Computed values

formula & space group & theory & remark & net moment [μB/formula unit] \\
\hline
Ni$_3$Be$_2$Si & P-3m1 & r²SCAN & - & 0.00 \\
Sr$_2$SeS & I4$_1$/amd & r2SCAN+rVV10 & - & 0.00 \\
LiLa2SbO6 & P21/c & r²SCAN & - & 0.00 \\
CrTiHfN$_3$ & Imm2 & BLYP & another spin order may be lower & 1.89 \\
Mn$_2$TiAl & Fm-3m & r²SCAN & - & 3.3 \\
KZr$_2$Te$_3$ & P-6m2 & r²SCAN & the magnetic order is undecided & 1.06 \\
AgScP$_2$S$_6$ & P-31c & r²SCAN & - & 0.00 \\
CoPdNi & Imm2 & SOGGA & another spin order may be lower & 2.81 \\
C₆Cl₆CsGe₃Ta₁₂ & P6̄2m, #189 & r²SCAN & - & 0.00 \\
CoNi$_3$Be$_4$ & Im-3m & r²SCAN & - & 0.00 \\
Fe$_2$SeTe & P-6m2 & PBEsol & another spin order may be lower & 4.47 \\
GdZnAsO & P4/nmm & r²SCAN & - & 0.00 \\
Mn$_3$Al & Fm-3m & r²SCAN & - & 3.8 \\
Fe4Pd5 & I4/mmm & r²SCAN & - & 14.38 \\
ScZr$_3$ & Pm-3m & PBE & - & 0.00 \\
W$_3$Cl$_2$F$_{14}$ & P-1 & r2SCAN+rVV10 & - & 0.00 \\
bromine(I) chloride & Cmcm & r2SCAN+D4 & - & 0.00 \\
Gd$_2$CN$_2$O$_2$ & P-3m1 & PBEsol & other calculations of this phase find no net moment & 14.0 \\
FeGeN$_2$ & P6$_3$/mmc & PBEsol+SOC & another spin order may be lower & 1.74 \\
YRhTl$_5$ & P4/mmm & r²SCAN & - & 0.00 \\
SrCaTiFeO6 & F-43m & PBE & another spin order may be lower & 2.0 \\
CsBa$_4$Nb$_3$O$_{12}$ & R-3m & r²SCAN & - & 0.00 \\
YSnVS5 & Pbam & r2SCAN+rVV10 & - & 0.00 \\
FeMo$_3$B$_4$ & Pm & HISS & another spin order may be lower & 3.96 \\
CoGeTe$_4$ & P-3m1 & r2SCAN+D4 & - & 0.00 \\
Pt$_2$CoNi$_9$ & P4/mmm & PBEsol & - & 8.08 \\
HgCr2O4 & I41/amd & r²SCAN & - & 0.00 \\
V6MnSi & Pm-3 & r²SCAN & - & 0.11 \\
CsSmO₂ & R-3m & BEEF-vdW & another spin order may be lower & 5.0 \\
RbLuBr$_4$ & P2/c & PBE & - & 0.00 \\
caesium hexabromoniobate(V) & F-43m & r2SCAN+rVV10 & - & 0.00 \\
BaSrCaMoO$_6$ & F-43m & r²SCAN & - & 0.00 \\